DFT results

tetragonal Be1 Cs2 Mn2 Se4 (P4_2/nnm, no. 134)
functional: r2SCAN meta-GGA
unit-cell volume: 521.6 Å³
number of atoms in the cell: 18

zinc-blende cadmium selenide
functional: GGA-PBE
unit cell volume (8 atoms): 235.2 Å³

marcasite-type OsP2 (Pnnm)
functional: MACE-MPA-0 (machine-learned potential)
unit cell volume: 89.00 Å³
number of atoms in the cell: 6

trigonal Al2 C2 Cr2 Mo1 Nb1 (P3m1, no. 156)
functional: SevenNet-l3i5 (machine-learned potential)
unit cell volume: 102.4 Å³
number of atoms in the cell: 8

rhombohedral Pa1 S8 Sc3 Tl3 (R-3m, no. 166)
functional: r2SCAN+rVV10
unit cell volume (hexagonal axes, Z = 3): 1130 Å³

spinel zinc thiochromite
functional: optB88-vdW
unit cell volume (Z = 8): 1002 Å³

tetragonal ordered TiFeRhGa0.5Al0.5 (P-4m2, no. 115)
functional: BEEF-vdW
unit-cell volume: 106.9 Å³
number of atoms in the cell: 8
volume per atom: 13.36 Å³

cubic Bi4 Cd3 Nb2 (P-43m, no. 215)
functional: MACE-MPA-0 (machine-learned potential)
conventional cell volume: 286.0 Å³
number of atoms in the cell: 9

trigonal Hg1 Se1 Te1 Zn1 (P3m1, no. 156)
functional: GGA-PBE
volume of the unit cell: 118.1 Å³
number of formula units Z: 1

cubic Si3 Y4 (I-43d, no. 220)
functional: r2SCAN meta-GGA
unit-cell volume: 680.1 Å³
number of formula units Z: 4
volume per atom: 24.29 Å³

tetragonal Fe1 Pt5 (P4/mmm, no. 123)
functional: EAM (force field)
cell volume V (6 atoms): 85.56 Å³

tetragonal Ir2 Mo1 Zn1 (P4/mmm, no. 123)
functional: vdW-DF-cx
cell volume V: 56.32 Å³
number of atoms in the cell: 4
volume per atom: 14.08 Å³

calcium oxide (CaO)
functional: WC
volume of the conventional unit cell: 109.0 Å³
number of formula units Z: 4

trigonal Cu2 O6 Pt1 Sc3 (P-3m1, no. 164)
functional: r2SCAN meta-GGA
conventional cell volume (12 atoms): 153.2 Å³

Hg3CdS2Se2 (Cmm2)
functional: Stillinger-Weber (force field)
unit cell volume: 423.9 Å³
number of formula units Z: 2
volume per atom: 26.49 Å³

rhombohedral As1 Cl1 In1 Sc1 (R3m, no. 160)
functional: rev-vdW-DF2
cell volume (hexagonal axes): 351.6 Å³
number of atoms in the cell: 12
volume per atom: 29.30 Å³

HgS (Pmmn)
functional: Stillinger-Weber (force field)
volume of the conventional unit cell: 346.3 Å³
number of atoms in the cell: 12

monoclinic molybdenum dioxide (P2_1/c, no. 14)
functional: r2SCAN0
cell volume V: 130.9 Å³
number of formula units Z: 4

rhombohedral Mo19 S32 (R3m, no. 160)
functional: r2SCAN+rVV10
cell volume V (hexagonal axes, 153 atoms): 2860 Å³

tetragonal Ga5 Mn1 Sc1 (P4/mmm, no. 123)
functional: r2SCAN meta-GGA
unit cell volume: 117.5 Å³
number of formula units Z: 1

tetragonal Rh1 Ta1 (P4/mmm, no. 123)
functional: SG4
unit cell volume (Z = 1): 30.81 Å³

tetragonal N2 Ta1 Ti2 W1 (P4mm, no. 99)
functional: GGA-PBEsol
unit cell volume: 72.20 Å³
number of atoms in the cell: 6
volume per atom: 12.03 Å³

HfAgGa (P-6m2)
functional: SevenNet-0 (machine-learned potential)
volume of the conventional unit cell (Z = 1): 54.80 Å³
volume per atom: 18.27 Å³

SnTe2O6 (Pa-3)
functional: GGA-PBE
unit-cell volume (Z = 4): 641.7 Å³